Calculated properties

Sc5Ge3S (space group P63/mcm) by DFT-r2SCAN -> bulk modulus 94 GPa
MgGeP (space group P-3m1) by DFT-r2SCAN (remark: metallic, and in good metals electrons carry most of the heat) -> Pugh ratio (K/G) 1.96, speed of longitudinal sound waves 5.68 km s⁻¹, vt 3.13 km s⁻¹, Debye sound velocity vD 3.49 km s⁻¹, θ_Debye 368 K, minimum lattice thermal conductivity κ_min 0.83 W/(m·K)
Al₅HfIr (space group P4/mmm, no. 123) by DFT-r2SCAN -> mean atomic volume 17 A^3/atom
InSb₅V₃ (space group P6/mmm, no. 191) by r2SCAN+rVV10 -> real permittivity ε′ at 633 nm 3.3, Im(ε) at 633 nm 19
CsVCl14 (space group C2) by r2SCAN+rVV10 -> convex hull distance ΔE_hull 115 meV atom⁻¹, atomisation energy per atom 2.30 eV/atom, density ρ 2.35 g cm⁻³
P-6m2 NbN(10-10) on P63/mmc Na3Sb(0001) by r2SCAN+rVV10 (remark: this method failed a lab check: work of separation) -> ideal work of separation 0.67 J m⁻²
TaW (space group C2/m) by DFT-r2SCAN -> C11 390 GPa, C12 184 GPa, C13 192 GPa, C22 399 GPa, C23 193 GPa, C33 369 GPa
Al3GaO6 (space group Pc) by HSE06+BSE -> n at 589 nm including e–h interaction 1.919